First-principles data

monoclinic C10H8Dy2N4O14S (C2/c) by r2SCAN+rVV10 (remark: 4f levels left out) => layer electron affinity 2.35 eV, layer thickness between outermost nuclei 10.96 Å, layer spacing in the crystal 9.90 Å, shortest contact between layers 1.70 Å
orthorhombic tin monosulfide (Cmc21) by r2SCAN+rVV10 => layer electron affinity 3.09 eV, layer thickness between outermost nuclei 2.96 Å, layer spacing in the crystal 5.74 Å, shortest contact between layers 3.52 Å
monoclinic RbBiSnS3 (P21/m) by r2SCAN+rVV10 => layer electron affinity 3.36 eV, layer thickness between outermost nuclei 10.12 Å, layer spacing in the crystal 11.15 Å, shortest contact between layers 3.44 Å